| Crystal | Symmetry | Functional | Cell volume (Z = 2) [Å³] |
|---|---|---|---|
| PdCoGeSi | Pmn21 | PET-OMat-S (machine-learned potential) | 113.1 |